Calculated properties

Formula  Space group  Case  Method  Electron mobility at 300 K (AMSET) [cm2/V·s]  Electron drift mobility along the second-best axis at T = 300 K from AMSET [cm2/V·s]  Relative contribution of polar optical phonons to electron scattering in the pure crystal at 300 K [%]  Intrinsic electron–polar-phonon scattering rate at 300 K [per ps]  Electron mobility at n = 10¹⁹ cm⁻³ and 300 K (AMSET) [cm2/V·s]  n-type electrical conductivity from AMSET at a carrier density of 10¹⁹ cm⁻³ and T = 300 K [S/cm]  experimental value
In2S3  Fddd  temperature: 300, bands: hse06, carriers: electrons, doping: 19  AMSET without the carriers' screening of phonons (r2SCAN's bands fitted to HSE06's, with spin-orbit coupling)  22  30  99  127.7  19  30  In2S3 (I41/amd): electron mobility = 17.6 cm²/(V s) (n-type)
Sr2CuBi  Fm-3m  temperature: 300, bands: hse06, carriers: electrons, doping: 19  AMSET without the carriers' screening of phonons (r2SCAN's bands fitted to HSE06's, with spin-orbit coupling)  915  915  86  10.2  666  1068  -
SrCaSn  Pnma  temperature: 300, bands: hse06, carriers: electrons, doping: 19  AMSET without the carriers' screening of phonons (r2SCAN's bands fitted to HSE06's, with spin-orbit coupling)  158  62  98  44.1  128  205  -